First-principles data

Mg6Ga2Al in No. 12
functional: r²SCAN
interband ε2 (0.5 eV): 129
interband ε2 (0.75 eV): 87
interband ε2 (1 eV): 58
interband ε2 (1.25 eV): 51
interband ε2 (1.5 eV): 43
interband ε2 (2 eV): 19

MoN2 in P-6m2
functional: r²SCAN
remark: signs depend on the cell's orientation
second-harmonic coefficient (d22): -37.9 pm/V

Rb4Hg3F12 in No. 166
functional: r²SCAN
calculated band gap with spin-orbit coupling: 0.00 eV

ScFeP in No. 189
functional: r²SCAN
colour CIELAB (L*): 74
colour CIELAB (a*): 1
colour CIELAB (b*): 1
colour CIELAB (C*): 1

CuAl2-type Zr2Ni(3 3 2) surface, spin polarization neglected
functional: r²SCAN
work function: 3.82 eV

Na2MnSe2 in Ibam, (211) surface
functional: r²SCAN
surface energy: 0.42 J/m2

LaMnOTe2 in C2/m
functional: r²SCAN
density: 6.60 g/cm³

Rb2MnZr3O8 in No. 160
functional: r²SCAN+U
hole mass (in the ab plane): 3.9 m_e

BaY2S4 in No. 63
functional: r²SCAN + spin-orbit coupling
valence spin splitting: 0.00 meV
valence spin splitting coefficient α: 0.00 eV Å
conduction spin splitting: 0.00 meV
conduction spin splitting coefficient α: 0.00 eV Å

Ag2MnAlS4 in No. 82
functional: r²SCAN
volume: 21.5 Å³/atom

Mg2ZnSeS2 in No. 36, Al on the Zn site (Al_Zn)
functional: HSE06
remark: further charges may be stable
transition level above valence band (+1/0): 3.75 eV
transition level below conduction band (+1/0): 0.06 eV
transition level above valence band (0/-1): 3.77 eV
transition level below conduction band (0/-1): 0.04 eV

LaGa4Am3O12 in No. 6
functional: r²SCAN
formation energy: -2.73 eV/atom

Zr0.7Y0.3O1.85/4H-SiC
functional: dielectric-dependent PBE0
remark: a learned potential made the glass
calculated insulator gap: 5.777 eV

C10H13NO6 in No. 1
functional: r²SCAN+rVV10 shifted to the HSE06 gap
refractive index at 589 nm (at 5° from b): 1.58
refractive index at 589 nm (at 19° from c): 1.74
refractive index at 589 nm (at 35° from a): 1.78

4H-SiC in No. 186, Rh on the C site (Rh_C), position 2a, x/a = 0, y/b = 0, z/c = 0.19
functional: DD-RSH-CAM
zero phonon line (hole capture at charge 0): 2.61 eV
relaxation energy (hole capture at charge 0): 0.90 eV
mean phonon energy (hole capture at charge 0): 51 meV
classical barrier to nonradiative capture (hole capture at charge 0): 0.82 eV
emission peak if radiative (hole capture at charge 0): 1.71 eV
emission width at 300 K (hole capture at charge 0): 0.58 eV

KTmS2 in No. 166, holes
functional: HSE06
Seebeck coefficient at 900 K (doping 1e+18 per cm³): 708 μV/K
Seebeck coefficient at 900 K (doping 1e+19 per cm³): 510 μV/K
Seebeck coefficient at 900 K (doping 1e+20 per cm³): 314 μV/K
Seebeck coefficient at 900 K (doping 1e+21 per cm³): 139 μV/K

Cs3Hg2Cl2F5 in No. 139
functional: r²SCAN+rVV10
volume: 23.1 Å³/atom

CrNbMoO6 in No. 15
functional: r²SCAN+U
mean field temperature: 108 K
Curie Weiss temperature: 88 K

Ba8Bi4OF2 in No. 139
functional: r²SCAN+rVV10
electrons per atom (filled shells, O 2p): 5.3
band centre from the valence band top (filled shells, O 2p): -2.84 eV
electrons per atom (filled shells, F 2p): 5.7
band centre from the valence band top (filled shells, F 2p): -6.73 eV

Mn3GeN in I4/mcm
functional: r²SCAN
log moment slope with log volume: 0.90
hydrostatic bulk modulus: 102 GPa

Rh2Ga9 in Pc
functional: r²SCAN
absorption of a small sphere in water (400 to 700 nm): 8.8 μm²/μm³
absorption of a small sphere in water (700 to 1350 nm): 3.1 μm²/μm³

RbLi4NbO5 in No. 2
functional: r²SCAN
field gradient Vzz (Rb): -5.64 ×10²¹ V/m²
field gradient's asymmetry (Rb): 0.65
quadrupole coupling size (Rb): 18.2 MHz
highest NQR line (Rb): 9.72 MHz
field gradient Vzz (Nb): 14.0 ×10²¹ V/m²
field gradient's asymmetry (Nb): 0.30

Li2Cd3GeTe3Se2S(0 1 0) surface in No. 1
functional: r²SCAN+rVV10
surface energy: 0.36 J/m2

Li3Sr2US6 in C2/m
functional: HSE06
calculated least direct gap: 2.88 eV